Pu₂SrH₈ in C2/m, #12 | r²SCAN | electron mass (at 19° from c) 18 m_e | electron mass (along b) 20 m_e